Calculations on orthorhombic BNdO3 with DFT (r2SCAN) yield an isochoric heat capacity (50 K) of 14.0 J/(mol K), an isochoric heat capacity (100 K) of 38.0 J/(mol K), an isochoric heat capacity (200 K) of 66.5 J/(mol K), an isochoric heat capacity (298 K) of 82.5 J/(mol K), an isochoric heat capacity (600 K) of 106.5 J/(mol K) and an isochoric heat capacity (1000 K) of 117.0 J/(mol K).
With DFT (r2SCAN), we obtain for AgCuPO4 in P21/c an isochoric heat capacity (50 K) of 33.6 J/(mol K), an isochoric heat capacity (100 K) of 65.1 J/(mol K), an isochoric heat capacity (200 K) of 102.9 J/(mol K), an isochoric heat capacity (298 K) of 125.3 J/(mol K), an isochoric heat capacity (600 K) of 156.1 J/(mol K) and an isochoric heat capacity (1000 K) of 166.6 J/(mol K).
With DFT (r2SCAN), we obtain for SrCaF4 in R-3m an isochoric heat capacity (50 K) of 19.8 J/(mol K), an isochoric heat capacity (100 K) of 66.6 J/(mol K), an isochoric heat capacity (200 K) of 117.0 J/(mol K), an isochoric heat capacity (298 K) of 133.2 J/(mol K), an isochoric heat capacity (600 K) of 145.2 J/(mol K) and an isochoric heat capacity (1000 K) of 148.2 J/(mol K).
Calculations on monoclinic B2Ba2O6V in C2/m with r2SCAN+U yield an isochoric heat capacity (50 K) of 40 J/(mol K), an isochoric heat capacity (100 K) of 95 J/(mol K), an isochoric heat capacity (200 K) of 157 J/(mol K), an isochoric heat capacity (298 K) of 190 J/(mol K), an isochoric heat capacity (600 K) of 240 J/(mol K) and an isochoric heat capacity (1000 K) of 260 J/(mol K).
Calculations on CuPtRhS4 in Imma with DFT (r2SCAN) yield an isochoric heat capacity (50 K) of 28.0 J/(mol K), an isochoric heat capacity (100 K) of 74.9 J/(mol K), an isochoric heat capacity (200 K) of 132.3 J/(mol K), an isochoric heat capacity (298 K) of 153.3 J/(mol K), an isochoric heat capacity (600 K) of 168.7 J/(mol K) and an isochoric heat capacity (1000 K) of 172.2 J/(mol K).
Calculations on BaSrF2 in R-3m with DFT (r2SCAN) yield an isochoric heat capacity (50 K) of 36.4 J/(mol K), an isochoric heat capacity (100 K) of 68.8 J/(mol K), an isochoric heat capacity (200 K) of 89.6 J/(mol K), an isochoric heat capacity (298 K) of 94.8 J/(mol K), an isochoric heat capacity (600 K) of 98.4 J/(mol K) and an isochoric heat capacity (1000 K) of 99.2 J/(mol K).
Calculations on filled skutterudite EuFe4P12 with DFT (r2SCAN) yield an isochoric heat capacity (50 K) of 27 J/(mol K), an isochoric heat capacity (100 K) of 124 J/(mol K), an isochoric heat capacity (200 K) of 287 J/(mol K), an isochoric heat capacity (298 K) of 352 J/(mol K), an isochoric heat capacity (600 K) of 405 J/(mol K) and an isochoric heat capacity (1000 K) of 416 J/(mol K).
With r2SCAN+rVV10, we obtain for rhombohedral C2F6MgO6S2 in R-3 an isochoric heat capacity (50 K) of 66 J/(mol K), an isochoric heat capacity (100 K) of 126 J/(mol K), an isochoric heat capacity (200 K) of 209 J/(mol K), an isochoric heat capacity (298 K) of 265 J/(mol K), an isochoric heat capacity (600 K) of 355 J/(mol K) and an isochoric heat capacity (1000 K) of 394 J/(mol K).